DFT results

At the r²SCAN+rVV10 level, Cu2InBr8 (C2/m) shows an E_hull of 119 meV atom⁻¹, an energy of cohesion of 2.55 eV per atom, a Fermi-level density of states of 0.62 per eV per atom, an unrenormalised electronic heat capacity coefficient of 16.1 mJ/(mol K²) and a mass density of 4.36 g/cc. At the PBEsol+DMFT level, Ni2Pd (P2/m) shows an electronic specific heat coefficient of 74.55 mJ/(mol K²).